r2SCAN gives Ti12AuGa3 (No. 47) a slope of ln(magnetic moment) vs. ln(volume) of 6.74 and an incompressibility K of 122 GPa.
r2SCAN gives YPtGa6 (No. 123) a plasma frequency ωp of 5.04 eV, a root mean square (RMS) electron velocity on the Fermi surface of 8.24 ×10⁵ m/s, a λ × ρ0 of 17.1 ×10⁻¹⁶ Ω m², an ωp,min of 3.95 eV, a plasma frequency along the direction where it is highest of 5.50 eV and a ρ × λ (best axis) of 14.7 ×10⁻¹⁶ Ω m².